1. rhombohedral AgBrIK in #160, at a pressure of 0.5 GPa: HSE06@PBE calculated band gap 3.26 eV
2. tetragonal InN4ScY2 in #99: PET-OMAD-S (machine-learned potential) (remark: without LO-TO splitting) top optical phonon 614 cm⁻¹
3. tetragonal GaIr2V in #139: DFT (r2SCAN) density 15.17 g/cm³, energy above competing phases 11 meV/atom, cohesive energy 5.99 eV/atom, states at Fermi level 0.64 per eV per atom
4. orthorhombic GeO6Si2 in #43: DFT (r2SCAN) density 2.74 g/cm³, energy above competing phases 36 meV/atom, cohesive energy 5.95 eV/atom